DFT results

* orthorhombic SeTe2Zn3 (Imm2): HISS calculated minimum direct band gap 2.458 eV
* AgNa2BiBr6 (R3), on the lattice of KNa2BiBr6: PBEsol+D3(BJ) calculated minimum direct band gap 2.562 eV
* rhombohedral ordered Sc2Se1.5Te1.5 (R-3m), biaxially strained by +1.5% in the (0001) plane: r2SCAN+D3(BJ) calculated minimum direct band gap 1.379 eV
* trigonal CeMgP2Pd2 (P-3m1), same cell size and shape as MgCeNi2P2: DFT-LDA (remark: doubtful: the gap is so narrow that the bands may be crossed or inverted) calculated minimum direct band gap 0.123 eV
* tetragonal BCa3N3 (P4/mmm): TASK calculated minimum direct band gap 1.956 eV
* hexagonal MgS2Sn (P63mc): HSE06 hybrid DFT calculated minimum direct band gap 2.437 eV
* enargite-type copper(I) tetrathiophosphate, biaxially strained by +0.8% in the (001) plane: r2SCAN meta-GGA calculated minimum direct band gap 1.380 eV
* HfSnO4 (Cmmm), -0.75% biaxial strain in the (100) plane: GGA-PBEsol calculated minimum direct band gap 2.386 eV
* trigonal HfN2Zn (P3m1), uniaxial [0001] strain of +4.5%, laterally clamped: DD-r2SCANH calculated minimum direct band gap 3.366 eV
* tetragonal AgScSe2 (P-421m): DFT-LDA calculated minimum direct band gap 0.586 eV
* rhombohedral AuGaS2 (R-3m): GGA-PBEsol calculated minimum direct band gap 1.331 eV
* 10H-carborundum (P3m1), uniaxial strain ε = -0.5% along [0001]: PBE0-1/3 calculated minimum direct band gap 5.515 eV; vs observed: unstrained SiC (3C, F-43m): smallest direct gap = 5.8 eV (X5v-X1c critical point transition, assigned with band calculation, reflectivity)